Calculated properties

PBEsol run on TiMo₃Si₂C₆ [P3m1] finished: E_form = 0.24 eV/atom
r2SCAN+rVV10 run on NaIn₂PaTe₄ [P2/m] finished: E_form = -0.71 eV/atom
HSE06 run on TeS3O8 [C2] (remark: doubtful: it includes the strain energy of another functional's geometry) finished: E_form = -1.00 eV/atom
r2SCAN+rVV10 run on In3AlSb4 [P-43m] finished: E_form = -0.20 eV/atom
r2SCAN+D3(BJ) run on AuCuBi₂O₂S₂ [P4̄m2] finished: E_form = -0.70 eV/atom
r2SCAN run on Cd₃Cr₉AsS₁₅ [Pm] finished: E_form = -0.94 eV/atom
r2SCAN run on In₂Ga₅AlAs₈ [P3m1] finished: E_form = -0.43 eV/atom
r2SCAN run on Sr₂Rh₂As₂N [C2/m] finished: E_form = -0.81 eV/atom